Simulation summary

We ran r2SCAN+D3(BJ) on a neutral H interstitial in LuSBr [Pmmn] (24-atom cell, from the pure elements) and found that its formation energy E_f is 2.2 eV.

We ran r2SCAN+rVV10 on a neutral manganese monovacancy (VMn) in tetragonal Mg3 Mn1 Te4 [P-4m2] (Mn-rich regime) and found that its formation energy E_f is 3.1 eV.

When a neutral nickel monovacancy (VNi) in hexagonal nickel nitride (24-atom supercell, N-rich conditions) is calculated with DFT (PBEsol), the formation energy E_f is 0.9 eV.

When a neutral lead monovacancy (VPb) (site 1 of 2) in rhombohedral Na1 O6 Pb2 Sc1 [R3] (vs. pure elements, 30 atoms/cell) is calculated with r2SCAN meta-GGA, the formation energy E_f is 8.4 eV.